{"compound": "Ca3Ni7Zn2", "space_group": "R-3m", "method": "r2SCAN", "conventional cell volume (hexagonal axes, Z = 3) [Å³]": 531.4}
{"compound": "C8H12Cl6CuN4S2", "space_group": "P-1", "method": "r2SCAN+rVV10", "conventional cell volume [Å³]": 877.1, "number of formula units Z": 2}
{"compound": "Al2Cu", "space_group": "P-3m1", "method": "revPBE", "conventional cell volume [Å³]": 44.79, "number of formula units Z": 1}
{"compound": "Hf4V2O13", "space_group": "Ima2", "method": "r2SCAN+U", "conventional cell volume [Å³]": 893.8, "number of atoms in the cell": 76}
{"compound": "Fe3C (triiron carbide)", "space_group": "Pnma", "method": "PBEsol", "conventional cell volume (16 atoms) [Å³]": 144.9, "volume per atom [Å³]": 9.058}
{"compound": "BaSrF4", "space_group": "P4/mmm", "method": "r2SCAN", "conventional cell volume [Å³]": 107.8, "number of formula units Z": 1}
{"compound": "Cd3ZnS3Te", "space_group": "P3m1", "method": "PET-OMAD-S (machine-learned potential)", "conventional cell volume [Å³]": 203.4, "number of formula units Z": 1}
{"compound": "SnTiSi2O8", "space_group": "I-4m2", "method": "PBEsol", "conventional cell volume (Z = 2) [Å³]": 244.6}
{"compound": "Cu3IrO5", "space_group": "P2/m", "method": "r2SCAN", "conventional cell volume (Z = 2) [Å³]": 198.0, "volume per atom [Å³]": 11.00}
{"compound": "ScCr2AlO6", "space_group": "R3", "method": "HSEsol", "conventional cell volume (hexagonal axes, 30 atoms) [Å³]": 288.2}
{"compound": "Ca3Ag2AsP3", "space_group": "Cm", "method": "HSE06", "conventional cell volume (18 atoms) [Å³]": 392.6}
{"compound": "TiSe", "space_group": "P-6m2", "method": "PET-MAD-S 1.6 (machine-learned potential)", "conventional cell volume (Z = 1) [Å³]": 34.32}
{"compound": "Ta2Ir3Zn2", "space_group": "I4/mmm", "method": "r2SCAN", "conventional cell volume (Z = 2) [Å³]": 208.9}
{"compound": "Te2V2O9", "space_group": "Fdd2", "method": "PBEsol", "conventional cell volume (104 atoms) [Å³]": 1334, "volume per atom [Å³]": 12.82}
{"compound": "TlNaTeBr4Cl2", "space_group": "C2", "method": "PBEsol", "conventional cell volume [Å³]": 611.8, "number of formula units Z": 2}
{"compound": "CdTiSi2O7", "space_group": "C2", "method": "MACE-MPA-0 (machine-learned potential)", "conventional cell volume [Å³]": 260.0, "number of formula units Z": 2, "volume per atom [Å³]": 11.82}
{"compound": "Cs2CaCl4", "space_group": "Cmcm", "method": "r2SCAN+rVV10", "conventional cell volume (Z = 4) [Å³]": 964.0}
{"compound": "ZrHf3C4", "space_group": "Cmmm", "method": "LAK", "conventional cell volume [Å³]": 205.4, "number of atoms in the cell": 16, "volume per atom [Å³]": 12.84}
{"compound": "Ni4AlPSe4", "space_group": "P3m1", "method": "r2SCAN+rVV10", "conventional cell volume (10 atoms) [Å³]": 177.8}
{"compound": "tetragonal thallium indium telluride", "method": "PBE", "conventional cell volume (Z = 4) [Å³]": 557.5, "volume per atom [Å³]": 34.84}
{"compound": "In5SbSe9", "space_group": "P31m", "method": "rev-vdW-DF2", "conventional cell volume [Å³]": 397.7, "number of atoms in the cell": 15}
{"compound": "Cs2SrO2", "space_group": "Pbcn", "method": "r2SCAN", "conventional cell volume (Z = 4) [Å³]": 534.6}
{"compound": "MnAl2Ge", "space_group": "P63/mmc", "method": "MACE-MPA-0 (machine-learned potential)", "conventional cell volume [Å³]": 114.8, "number of formula units Z": 2}
{"compound": "CsIn2TiI6", "space_group": "Cm", "method": "r2SCAN+U+rVV10", "conventional cell volume (20 atoms) [Å³]": 796.4, "volume per atom [Å³]": 39.82}
{"compound": "HfTiNbN3", "space_group": "P-3m1", "method": "r2SCAN", "conventional cell volume [Å³]": 127.4, "number of formula units Z": 2, "volume per atom [Å³]": 10.62}
{"compound": "MgCdGe", "space_group": "F-43m", "method": "r2SCAN+rVV10", "conventional cell volume (12 atoms) [Å³]": 260.9}
{"compound": "ilmenite-type LiNbO3", "space_group": "R-3", "method": "PET-OMAD-S (machine-learned potential)", "conventional cell volume (hexagonal axes) [Å³]": 330.8, "number of formula units Z": 6}
{"compound": "Ba2Sr2Sn3Si5", "space_group": "Cm", "method": "PBE", "conventional cell volume [Å³]": 693.6, "number of formula units Z": 2}
{"compound": "hexagonal zinc monoselenide", "method": "PBE+D3(BJ)", "conventional cell volume [Å³]": 91.14, "number of formula units Z": 2}
{"compound": "LaBi3O2Se4", "space_group": "R3m", "method": "HSE06+D3", "conventional cell volume (hexagonal axes) [Å³]": 698.7, "number of formula units Z": 3}
{"compound": "TiNi6Ga", "space_group": "P4/mmm", "method": "PBEsol", "conventional cell volume (Z = 1) [Å³]": 88.83}
{"compound": "Na6PNbS8", "space_group": "P-4m2", "method": "PBEsol", "conventional cell volume (Z = 1) [Å³]": 636.0}